Calculated properties

When a-Se₇₃Si₂₇ is calculated with r²SCAN+rVV10 (remark: a learned potential made the glass), the vibrational entropy at 300 K is 4.38 k_B per atom and the zero-point energy is 37.2 meV/atom.
When a-B₀.₅Si₀.₅O₁.₃₈N₀.₂₄ is calculated with r²SCAN+rVV10 (remark: a learned potential made the glass; the cells have voids), the vibrational entropy at 300 K is 1.58 k_B per atom and the zero-point energy is 118 meV/atom.
We ran r²SCAN+rVV10 on a-SiAlOxNy (Si:Al = 70:30, O:N = 68:32) (remark: a learned potential made the glass) and found that its vibrational entropy at 300 K is 1.48 k_B per atom and its zero-point energy is 103 meV/atom.
When a-Ta₂O₅-TiO₂-La₂O₃-Nb₂O₅ (molar ratio 40.3:38.7:12.1:8.9) is calculated with r²SCAN+rVV10 (remark: a learned potential made the glass), the vibrational entropy at 300 K is 2.45 k_B per atom and the zero-point energy is 70.0 meV/atom.
When a-Al₀.₇₇Hf₀.₁₇Sr₀.₀₆O₁.₄N₀.₁₁ is calculated with r²SCAN+rVV10 (remark: a learned potential made the glass), the vibrational entropy at 300 K is 1.84 k_B per atom and the zero-point energy is 84.8 meV/atom.
When a-Si₀.₇Ba₀.₂La₀.₁O₁.₃₆N₀.₂₆ is calculated with r²SCAN+rVV10 (remark: a learned potential made the glass), the vibrational entropy at 300 K is 2.12 k_B per atom and the zero-point energy is 90.4 meV/atom.
When amorphous Al73La27 oxynitride with 47% N is calculated with r²SCAN+rVV10 (remark: a learned potential made the glass), the vibrational entropy at 300 K is 2.00 k_B per atom and the zero-point energy is 80.7 meV/atom.
We ran r²SCAN+rVV10 on a-Se₄₈Te₃₉Sb₁₃ (remark: a learned potential made the glass) and found that its vibrational entropy at 300 K is 5.75 k_B per atom and its zero-point energy is 19.7 meV/atom.
When amorphous As18S82 is calculated with r²SCAN+rVV10 (remark: a learned potential made the glass), the vibrational entropy at 300 K is 4.03 k_B per atom and the zero-point energy is 40.7 meV/atom.
We ran r²SCAN+rVV10 on a-Nb₂O₅-TiO₂ (molar ratio 61.3:38.7) (remark: a learned potential made the glass) and found that its vibrational entropy at 300 K is 2.29 k_B per atom and its zero-point energy is 72.3 meV/atom.
When amorphous Co49Ni35B16 is calculated with r2SCAN (remark: a learned potential made the glass; some cells are partly ordered), the vibrational entropy at 300 K is 3.24 k_B per atom and the zero-point energy is 45.5 meV/atom.
We ran r²SCAN+rVV10 on a-ZrO₂-Al₂O₃ (molar ratio 75.8:24.2) (remark: a learned potential made the glass) and found that its vibrational entropy at 300 K is 2.00 k_B per atom and its zero-point energy is 76.4 meV/atom.